First-principles data

* tetragonal Nb2MoNi (space group No. 123): MACE-MPA-0 (machine-learned potential) unit cell volume 62.96 Å³, number of atoms in the cell 4